At the DFT (r2SCAN) level, Rh3Pu2Si in R-3m shows a N_6d(EF) of Pu in states/(eV·Pu atom) of 0.30, a N_5f(EF) of Pu in states/(eV·Pu atom) of 1.16, a N_4d(EF) of Rh in states/(eV·Rh atom) of 0.31 and a N_3p(EF) of Si in states/(eV·Si atom) of 0.32.
According to DFT (r2SCAN), Tb2Fe3Si5 in P4/mnc has a N_5d(EF) of Tb in states/(eV·Tb atom) of 0.22, a N_3d(EF) of Fe in states/(eV·Fe atom) of 0.53 and a N_3p(EF) of Si in states/(eV·Si atom) of 0.095.